First-principles data

- La₂Fe₅B₄ [Fmmm]: r2SCAN energy above hull 104 meV/atom, cohesive energy 5.27 eV/atom, states at Fermi level 0.30 per eV per atom, unenhanced Sommerfeld coefficient 7.8 mJ/(mol K²), density 7.05 g/cm³